Task: estimate the r2SCAN with spin–orbit coupling result for paraelectric SbSI in Pnma.
Answer: a-axis Seebeck coefficient αa (undoped, T = 900 K) 158 uV/K, Sb (undoped, 900 K) -599 uV/K and c-axis Seebeck coefficient αc (undoped, T = 900 K) -325 uV/K